DFT results

DFT (PBE) run on Li₂TaNbO₆ (R3, #146) finished: formation energy from the elements = -2.61 eV/atom
HSE06 hybrid DFT run on Rb₂CaCl₄ (I4/mmm, #139) finished: theoretical E_g^dir = 6.40 eV